Calculated properties

| compound | symmetry | method | max. polar LO freq. [cm⁻¹] |
|---|---|---|---|
| BaSn2O3 | C2/c, #15 | r²SCAN | 673 |